Calculated properties

At the r²SCAN level, a random alloy of Ga0.1Sc0.9TaO4 (P2/c) shows a mean nearest neighbour distances (Ga–O) of 2.02 Å and a mean nearest neighbour distances (Sc–O) of 2.11 Å.
At the r2SCAN+U level, the random-alloy phase of LaRh0.75Ti0.25O3 (Pnma) shows a mean nearest neighbour distances (Ti–O) of 1.97 Å and a mean nearest neighbour distances (Rh–O) of 2.09 Å.
At the r²SCAN level, the random-alloy phase of Ga1.792In0.208O3 (R-3c) shows a mean nearest neighbour distances (In–O) of 2.14 Å and a mean nearest neighbour distances (Ga–O) of 2.01 Å.
According to r²SCAN, the random-alloy phase of AgGaSe0.75S1.25 (I-42d) has a mean nearest neighbour distances (Ag–S) of 2.56 Å, a mean nearest neighbour distances (Ag–Se) of 2.66 Å, a mean nearest neighbour distances (Ga–S) of 2.30 Å and a mean nearest neighbour distances (Ga–Se) of 2.40 Å.
At the r2SCAN+U level, a random alloy of NiCoGeO4 (Fd-3m) shows a mean nearest neighbour distances (Ni–O) of 2.07 Å and a mean nearest neighbour distances (Co–O) of 2.09 Å.
According to r2SCAN+U, the random-alloy phase of Zn0.25Ni0.75CO3 (R-3c) has a mean nearest neighbour distances (Ni–O) of 2.08 Å and a mean nearest neighbour distances (Zn–O) of 2.10 Å.